1. TiNb2Mo6 (space group P-1): r²SCAN permittivity at 633 nm (ε1) -4.9, permittivity at 633 nm (ε2) 27
2. Ti$_6$HfAl (space group P-6m2, No. 187): WC density of states within about 0.2 eV of the Fermi level 0.930 states/eV per atom
3. KTlCdBr6 (space group P312): r2SCAN+rVV10 electron density of states mass 0.64 m_e, effective density of conduction states at 300 K 1.3e+19 per cm³, distance to the next conduction band 2.35 eV, hole mass 4.2 m_e, hole density of states mass 13 m_e, effective density of valence states at 300 K 1.2e+21 per cm³
4. lanthanum oxyorthosilicate (La$_2$SiO$_5$) (space group C2/c, No. 15), H$_{i}$: DD-RSH-CAM transition level above valence band (+1/-1) 5.31 eV, transition level below conduction band (+1/-1) 2.59 eV
5. Rb2Na2PuSe4 (space group C2/m): r2SCAN+rVV10 energy above hull 53 meV/atom, cohesive energy 3.47 eV/atom, density 4.79 g/cm³, formation energy with spin-orbit coupling -1.431 eV/atom
6. RbZn$_2$InCl$_6$ (space group C2/c, No. 15): r2SCAN+rVV10 field gradient Vzz (Rb) 2.35 ×10²¹ V/m², field gradient's asymmetry (Rb) 0.10, quadrupole coupling size (Rb) 7.60 MHz, highest NQR line (Rb) 3.81 MHz, field gradient Vzz (Zn) 4.22 ×10²¹ V/m², field gradient's asymmetry (Zn) 0.44
7. MnNbS4 (space group P2/m): r2SCAN + SOC orbital moments (spins along b, Nb) -0.010 μB
8. wurtzite AlN (space group P63mc): DD-r2SCANH calculated band gap 6.65 eV [lab value: band gap 6.2 eV (wurtzite, 298 K)]
9. α-quartz silica (space group P3$_2$21, No. 154), (v$_{O}$ + As$_{Si}$) complex: r²SCAN (remark: As_Si–v_O(+3) may not be converged; the host may rearrange around As_Si–v_O(+2); As_Si–v_O(+2) may not be converged; at or just beyond a band edge in HSE06) transition level above valence band (+3/+2) -1.24 eV
10. wurtz-stannite AgCd2GaSe4 (space group Pmn21), (010) surface, ending in Cd2Se2 over GaSe, from the bulk band edges: r2SCAN+rVV10 surface electron affinity 4.99 eV
11. Mg$_{30}$TiVO$_{32}$ (space group P4/mmm, No. 123): r2SCAN+U other spins edge below the valence band top 1.00 eV, other spins edge above the conduction band bottom 0.01 eV
12. Sn$_6$PTe$_3$Se$_2$ (space group C2/m, No. 12): r2SCAN+rVV10 interband ε2 (3 eV) 18, interband ε2 (5 eV) 3.7
13. Ta$_3$Ru$_2$Al (110) surface (space group P4/mmm, No. 123), 6.3 Å thick film: vdW-DF-C09 density of states within about 0.2 eV of the Fermi level 0.746 states/eV per atom
14. YIrC$_2$ (space group Amm2, No. 38): r²SCAN resistivity times mean free path along worst axis 41.2 ×10⁻¹⁶ Ω m²
15. Ag$_6$IrF$_{12}$ (space group R-3, No. 148): r²SCAN electrons per atom (filled shells, Ag 4d) 9.7, band centre from the Fermi level (filled shells, Ag 4d) -1.78 eV, electrons per atom (filled shells, Ir 5d) 6.5, band centre from the Fermi level (filled shells, Ir 5d) -3.44 eV, electrons per atom (filled shells, F 2p) 5.6, band centre from the Fermi level (filled shells, F 2p) -4.61 eV
16. SrCu(SeO3)2 (space group C2/c), at 600 K: r²SCAN lattice thermal conductivity within one 100 nm grain (a) 0.96 W/(m K), lattice thermal conductivity within one 100 nm grain (b) 1.9 W/(m K), lattice thermal conductivity within one 100 nm grain (c) 1.4 W/(m K)